Computed values

| formula | symmetry | system | experiment | method | remark | result |
|---|---|---|---|---|---|---|
| LaIrGeN | P4/nmm | - | - | r2SCAN | - | mean La Bader volume 20.7 Å3; mean Ir Bader volume 20.3 Å3; mean Ge Bader volume 12.2 Å3; mean N Bader volume 16.6 Å3 |
| rhombohedral TlYGa2I6 | R3 | - | - | r2SCAN+rVV10 | - | energy above the convex hull 103 meV per atom; E_coh per atom 3.02 eV atom⁻¹; crystallographic density Dx 4.82 g/cc; formation energy per atom including spin-orbit coupling -0.839 eV atom⁻¹ |
| wurtzite AlN | P63mc | interstitial As, in the growth that favours it most | - | r2SCAN with HSE06 band edges | - | formation energy at the VBM for charge state +3 2.98 eV; formation energy at the VBM for charge state +2 4.97 eV; formation energy at the VBM for charge state 0 9.48 eV; formation energy at the VBM for charge state -2 18.92 eV |
| CuMn2(PO4)2 | P-1 | at 600 K | - | r2SCAN+U | - | frequency at which the normalised accumulated lattice thermal conductivity reaches 50% 63 cm^-1; frequency at which the normalised accumulated lattice thermal conductivity reaches 90% 178 cm^-1 |
| rhombohedral Rb12KO7 | R-3 | - | - | r2SCAN+rVV10 | - | E_f -1.02 eV atom⁻¹ |
| amorphous O-Si-N (36.4 at.% Si and 18.2 at.% N, balance O) | - | Fe_{Si}, avg. over sites | - | HSE06 | this method missed its lab check in oxides; a learned potential made the glass; HSE06 spreads holes too much in silica; only 2 of 6 sites gave a value | unrelaxed charge transition level from E_VBM, +1 → 0 in the +1 geometry 1.09 eV; vertical defect level below Ec, charge state +1 to 0 4.68 eV; unrelaxed charge transition level from E_VBM, -1 → 0 in the -1 geometry 0.51 eV; vertical defect level below Ec, charge state -1 to 0 5.27 eV |
| Ti3Sb on CdTe(001) | - | - | - | r2SCAN | - | γ_int 0.30 J/m² |
| hexagonal Na2OsO4 | P-62m | conduction electrons | - | HSE06 + SOC | The electrons are so heavy that they may hop rather than move in bands, which the calculation assumes | thermopower at 900 K for a doping level of 1e+18 cm⁻³ -855 uV/K; thermopower at 900 K for a doping level of 1e+19 cm⁻³ -676 uV/K; thermopower at 900 K for a doping level of 1e+20 cm⁻³ -478 uV/K; thermopower at 900 K for a doping level of 1e+21 cm⁻³ -279 uV/K |
| CaMg14MnO16 | Pmmm | - | - | r2SCAN+U | - | Mn quadrupolar coupling constant CQ (absolute value) 36.1 MHz; highest pure quadrupole resonance frequency of manganese 9.86 MHz |
| 211 MAX phase V2AlC | - | temp. 300 K | - | r2SCAN | - | heat-carrier mean free path (median) 83 nm; median heat-carrier speed 3.3 km/s; median relaxation time τ of the heat carriers 23 ps |
| stannite Cu2ZnSiTe4 | I-42m | - | - | AMSET without the carriers' screening of phonons (r2SCAN's bands fitted to HSE06's, with spin-orbit coupling) | - | polar optical phonon (POP) fraction of intrinsic hole scattering at 600 K 89 %; AMSET p-type PF_best/PF_worst at 600 K and the optimal doping for the best axis 1.1; p-type PF_max (AMSET, best axis, 600 K) 31.5 μW/(cm K²); p-type conductivity at p = 10¹⁹ cm⁻³ and 600 K (AMSET) 148 S/cm; μp from AMSET at 600 K and 10¹⁹ holes/cm³ 92 cm2/V·s |
| Fr2SnCl6 | Fm-3m | - | - | r2SCAN+rVV10 | - | mean Fr Bader volume 40.0 Å3; mean Sn Bader volume 12.4 Å3; mean Cl Bader volume 31.6 Å3 |
| orthorhombic KCuPO4 | Cmce | - | - | r2SCAN | - | Pugh's ratio B/G 2.12; speed of longitudinal sound waves 4.81 km/s; speed of sound (transverse waves) 2.59 km/s; vm 2.89 km/s; characteristic Debye temperature Θ 352 K; minimum phonon thermal conductivity 0.93 W/m·K |
| hexagonal LaCl3 | - | - | Debye temperature = 119 K (calorimetric, from data below 20 K, adiabatic calorimetry) | PBEsol | - | C44 26.58 GPa; Hill-averaged Poisson ratio 0.278; isotropic aggregate VP 3.949 km/s; transverse acoustic velocity vT in polycrystalline form 2.192 km/s; Debye temperature derived from elastic moduli 246.1 K |
| tetragonal CaSc2Au3 | P4/mmm | - | - | r2SCAN | - | electronic density of states near the Fermi level (within about 0.2 eV) 0.626 states/eV per atom |
| hexagonal Rh2Al5 | P63/mmc | Rh 3d, reference: rhodium, in space group 225 | - | r2SCAN | - | binding energy relative to the Fermi level 307.79 eV; core-level shift 0.59 eV; core-level binding energy shift due to initial-state effects -0.05 eV; core-hole screening contribution to the binding energy shift 0.64 eV |